Crystal & Space group & Method & Remark & Result \\
\hline
TlAg2YBr6 & R3 & r2SCAN+rVV10 & - & cell volume V (hexagonal axes) 919.5 Å³; number of formula units Z 3 \\
CuAu-ordered InCuTe2 & - & rev-vdW-DF2 & - & cell volume V (4 atoms) 125.5 Å³; volume per atom 31.37 Å³ \\
Sc3SiN & P4/mbm & r²SCAN & - & cell volume V (10 atoms) 163.2 Å³ \\
ScPd2Au & Pmmn & r²SCAN & - & cell volume V (8 atoms) 131.9 Å³ \\
NbTa3 & Fm-3m, cubic & PET-OMAD-S (machine-learned potential) & - & cell volume V 282.3 Å³; number of formula units Z 4 \\
Mg2Cd2S3Se & Pmm2, orthorhombic & GGA-PBEsol & - & cell volume V (8 atoms) 195.3 Å³ \\
GaIn3O6 & R3, rhombohedral & GGA-PBE & - & cell volume V (hexagonal axes) 372.3 Å³; number of formula units Z 3 \\
WMoS4 & P-6m2 & r2SCAN+D3(BJ) & - & cell volume V 107.6 Å³; number of formula units Z 1; volume per atom 17.93 Å³ \\
Zn5Au7La & Imm2, orthorhombic & r²SCAN & - & cell volume V 454.2 Å³; number of atoms in the cell 26 \\
AgMn2Cl8 & P-1 & r2SCAN+U+rVV10 & - & cell volume V (Z = 1) 260.3 Å³ \\
Ba4PbO5 & I4 & GGA-PBEsol & - & cell volume V 401.1 Å³; number of atoms in the cell 20; volume per atom 20.06 Å³ \\
MnTe & P63/mmc & SevenNet-0 (machine-learned potential) & doubtful: it relaxed to a cell whose proportions differ from the given one's by over 8% & cell volume V 91.56 Å³; number of atoms in the cell 4; volume per atom 22.89 Å³ \\
GaMoNbSc & Cmm2, orthorhombic & MS-PBEl & - & cell volume V (Z = 2) 141.2 Å³; volume per atom 17.65 Å³ \\
InHf4C2Te & Amm2, orthorhombic & r²SCAN & - & cell volume V 280.4 Å³; number of atoms in the cell 16 \\
Al8Mn4Sc & I4/mmm, tetragonal & GGA-PBEsol & - & cell volume V 362.0 Å³; number of formula units Z 2; volume per atom 13.92 Å³ \\
rutile-type ZrO2 & - & GGA-PBEsol & - & cell volume V (6 atoms) 76.26 Å³ \\
matlockite-type BaHBr & - & vdW-DF-cx & - & cell volume V 146.5 Å³; number of formula units Z 2; volume per atom 24.42 Å³ \\
NdTeBr & P4/nmm, tetragonal & GGA-PBE & - & cell volume V (Z = 2) 179.4 Å³ \\
Zn2OCl2 & Fddd, orthorhombic & r²SCAN & - & cell volume V (Z = 8) 676.4 Å³ \\
B1 TaC & - & r²SCAN & - & cell volume V (8 atoms) 88.88 Å³ \\
ScAuAl & F-43m & GGA-PBE & - & cell volume V (12 atoms) 254.4 Å³; volume per atom 21.20 Å³ \\
Ga4Au3AgO8 & R-3m, rhombohedral & MACE-MPA-0 (machine-learned potential) & - & cell volume V (hexagonal axes, 48 atoms) 607.2 Å³ \\
Hg2SeTe & P3m1, trigonal & GGA-PBEsol & - & cell volume V 126.7 Å³; number of formula units Z 1 \\
C12H12F4CuN2 & P-1, triclinic & r2SCAN+D3(BJ) & - & cell volume V 280.4 Å³; number of formula units Z 1 \\
AgPtCuAl5 & P4mm & PET-OMat-S (machine-learned potential) & - & cell volume V 122.7 Å³; number of atoms in the cell 8 \\
MnBaSiTe4 & I-4, tetragonal & r2SCAN+rVV10 & - & cell volume V (14 atoms) 490.8 Å³ \\
Pb2SnSiO8 & Cmmm, orthorhombic & GGA-PBEsol & - & cell volume V 286.0 Å³; number of formula units Z 2 \\
Zn3GeO4 & R3m, rhombohedral & DFT-LDA & - & cell volume V (hexagonal axes) 282.8 Å³; number of formula units Z 3 \\
TiHfSiN & R3m & GGA-PBEsol & - & cell volume V (hexagonal axes) 162.2 Å³; number of formula units Z 3; volume per atom 13.51 Å³ \\
Ga4In3P6As & R3m, rhombohedral & GGA-PBEsol & - & cell volume V (hexagonal axes, 42 atoms) 953.5 Å³ \\
CmSe2 & P4/nmm, tetragonal & GGA-PBEsol & - & cell volume V 136.2 Å³; number of atoms in the cell 6 \\
C11H20N2O3 & P1, triclinic & r2SCAN+D3(BJ) & - & cell volume V (Z = 1) 292.7 Å³ \\